Computed values

formula	symmetry	system	theory	remark	result
AlAu4Mg3Sr2	P-4m2, tetragonal	-	DFT-r2SCAN	-	energy of formation -0.63 eV per atom
MnCaCsCl6 (1 0 0)	C2, monoclinic	3.5 Å thick film	r2SCAN+rVV10	doubtful: it includes the strain energy of another functional's geometry	surface energy 0.23 J/m²
CeS2Br2	C2/m, monoclinic	-	r2SCAN+rVV10	-	exfoliation energy 11.8 meV/Å²; exfoliation energy 54 meV/atom; exfoliation energy from a better stacking 12.3 meV/Å²; layer ionisation energy 6.49 eV
Ca2Pd4GaSi3	P-4m2	-	DFT-r2SCAN	-	elastic constant (C11) 161 GPa; elastic constant (C12) 64.0 GPa; elastic constant (C13) 102 GPa; elastic constant (C33) 155 GPa; elastic constant (C44) 41.7 GPa; elastic constant (C66) 26.9 GPa